Q: What does r²SCAN give for As1 Rh1 Se1 [#198]?
A: The net moment is 0.00 μB/formula unit.

Task: estimate the GGA-PBE result for Cu2AlBS4 [I-4].
Answer: net moment 0.00 μB/formula unit

Q: What does r2SCAN+rVV10 give for Cl6 N1 Sc4 [#55]?
A: The total spin moment per formula unit is 0.00 μB.

Task: estimate the r2SCAN+U+rVV10 result for Ag2 Br6 Mn1 Rb1 [#1].
Answer: total magnetic moment 4.84 μB per formula unit

Q: What does r²SCAN give for Ir6 O27 Pb10 [#160]?
A: The total spin moment is 0.00 μB/formula unit.

Task: estimate the r2SCAN+rVV10 result for As1 Cl3 Zn3 [#164].
Answer: net moment 0.00 μB/formula unit

Q: What does r2SCAN+rVV10 give for Rb4Sr28Sn11Bi28 [P23]?
A: The magnetic moment per formula unit is 0.00 μB.

Task: estimate the GGA-PBEsol result for FeB-type LaSi [Pnma].
Answer: total magnetic moment per formula unit 0.00 μB

Task: estimate the r2SCAN+rVV10 result for Hf1 O6 Se2 [#148].
Answer: magnetic moment 0.00 μB per formula unit

Q: What does r2SCAN+rVV10 give for Bi1 In1 Pb2 [#187]?
A: The magnetic moment per formula unit is 0.00 μB.

Task: estimate the GGA-PBEsol result for Al1 Ge2 K2 Mg1 [#115].
Answer: total magnetic moment 0.00 μB per formula unit

Q: What does r²SCAN give for Fe1 Si3 Y3 [#12]?
A: The magnetic moment is 0.00 μB per formula unit.

Task: estimate the r²SCAN result for Al3 Nb2 Ru1 [#194].
Answer: total magnetic moment 0.00 μB per formula unit

Task: estimate the HSE06 result for Ta3O6N [Cm].
Answer: net magnetic moment 0.00 μB/formula unit

Q: What does r2SCAN+D4 give for pyrite-type NiS2 [Pa-3] (remark: in its own antiferromagnetic order)?
A: The total magnetic moment is 0.00 μB per formula unit.

Q: What does r2SCAN+U give for Cu2 F9 K3 Zn1 [#5]?
A: The net moment is 0.00 μB/formula unit.

Q: What does GGA-PBEsol give for TiGaO3 [R3c] (remark: another spin order may be lower)?
A: The magnetic moment is 0.99 μB per formula unit.

Q: What does BEEF-vdW give for Sc2PdGe6 [Cmce]?
A: The total magnetic moment per formula unit is 0.00 μB.

Task: estimate the r²SCAN result for FeZrF6 [R-3].
Answer: magnetic moment 0.00 μB/formula unit

Q: What does r²SCAN give for H1 In1 Zr1 [#187]?
A: The net moment is 0.00 μB/formula unit.

Task: estimate the GGA-PBE result for IrMn [P4/mmm].
Answer: net magnetic moment 0.00 μB/formula unit

Task: estimate the r2SCAN+U result for BaFeSi2O6 [P-1].
Answer: magnetic moment per formula unit 0.00 μB

Q: What does r2SCAN+rVV10 give for Br6 Cs2 Hg1 Sr1 [#225]?
A: The magnetic moment is 0.00 μB/formula unit.

Task: estimate the PBEsol+U+SOC result for double perovskite Ba₂MnWO₆ [#225] (remark: not the ground state).
Answer: magnetic moment 5.00 μB/formula unit